{"formula": "TlAg2Ba", "sg": "Pmma, orthorhombic", "xc": "DFT-r2SCAN", "calculated band gap [eV]": 0.0}
{"formula": "arsenic dioxide", "sg": "Pnma, orthorhombic", "xc": "an optimally tuned hybrid with spin-orbit coupling", "calculated band gap [eV]": 6.6}
{"formula": "OsW", "sg": "Pmma, orthorhombic", "xc": "DFT-PBE", "density [g/cm³]": 20.38, "energy above competing phases [meV/atom]": 125, "cohesive energy [eV/atom]": 8.31, "states at Fermi level [per eV per atom]": 1.06}
{"formula": "MoTe2 containing 10^19.4 Nb atoms/cm³, grown at 675 °C and anion richness 0.1 (0 = anion-poor, 1 = anion-rich)", "xc": "VASP (PBEsol with hybrid band edges)", "log10 of the holes per cm³": 18.83, "supersaturation [eV]": -0.530}
{"formula": "γ-cesium lead triiodide", "xc": "DFT-HSE06", "calculated band gap [eV]": 2.3}
{"formula": "nickel trifluoride", "sg": "R-3, rhombohedral", "case": "double counting: following, kelvin: 600", "xc": "PBEsol+DMFT at 600 K with no U on the anions", "magnetic ions' share of the states at the poorer edge of the gap by DMFT, taken as 0 if there is no gap or a wide band sets it [%]": 3}
{"formula": "hcp yttrium", "sg": "P6_3/mmc, hexagonal", "case": "under 1 GPa pressure", "xc": "PW91", "density of states within about 0.2 eV of the Fermi level [states/eV per atom]": 1.932, "mean Fermi velocity [10⁵ m/s]": 2.585}
{"formula": "KB2O3F", "sg": "P63", "xc": "DFT-PBE", "density [g/cm³]": 2.47, "cohesive energy [eV/atom]": 5.94}
{"formula": "PtFe3", "sg": "Fm-3m, cubic", "xc": "DFT-r2SCAN", "net moment [μB/atom]": 2.3, "lab value": "PtFe3 (Cu3Au (L1_2) type, ordered, Pm-3m): saturation moment per atom 2.2 μB (extrapolated to 0 K, magnetization)"}
{"formula": "FeMnCuO4", "sg": "Imma, orthorhombic", "xc": "DFT-r2SCAN", "energy of formation [eV/atom]": -1.6}
{"formula": "aluminum thiophosphate", "sg": "I222, orthorhombic", "xc": "DFT-HSE06", "calculated band gap [eV]": 3.6}
{"formula": "sodium indate", "sg": "R-3m, rhombohedral", "case": "under uniaxial strain of -0.5% in the [0001] direction", "xc": "mBJ", "remark": "doubtful", "hole mass (harmonic mean over directions) [m_e]": 1.863}
{"formula": "SnInCuS4", "sg": "Imma, orthorhombic", "xc": "r²SCAN+rVV10", "energy of formation [eV/atom]": -0.6}
{"formula": "Ni2RbSe2", "sg": "I4/mmm, tetragonal", "xc": "DFT-r2SCAN", "net moment [μB/atom]": 0.5}
{"formula": "Al2GaBN4", "sg": "Cm, monoclinic", "xc": "HSE06@PBE", "calculated band gap [eV]": 4.8}
{"formula": "Al2InNAs2", "sg": "I-4m2, tetragonal", "xc": "PET-OMAD-S (machine-learned potential)", "volume [Å³/atom]": 19}
{"formula": "GaRuLa", "sg": "P4/nmm, tetragonal", "xc": "DFT-PBEsol", "bulk modulus [GPa]": 66}
{"formula": "SiClF2", "sg": "P21/c", "xc": "r²SCAN+rVV10", "density [g/cm³]": 2.20, "energy above competing phases [meV/atom]": 40, "cohesive energy [eV/atom]": 4.53}
{"formula": "layered alpha-lithium aluminum oxide", "case": "shear strain of +3.38% between the [0001] and [1-100] directions", "xc": "GW (G₀W₀@PBE)", "calculated band gap [eV]": 9.2}
{"formula": "Zn2TeSe", "sg": "P-4m2, tetragonal", "xc": "DFT-PBE", "volume [Å³/atom]": 26}
{"formula": "PdRuHfSi2", "sg": "I-4m2, tetragonal", "xc": "PET-OMat-S (machine-learned potential)", "bulk modulus [GPa]": 181}
{"formula": "RhU2C2", "sg": "I4/mmm, tetragonal", "xc": "the free ion's multiplets", "free f ion's effective moment at 300 K [μB]": 3.7}
{"formula": "HgSeS2", "sg": "C2, monoclinic", "xc": "DFT-HSE06", "calculated least direct gap [eV]": 2.18}
{"formula": "Zn4Cu2PtRh", "sg": "I4/mmm, tetragonal", "xc": "DFT-r2SCAN", "shear modulus [GPa]": 49}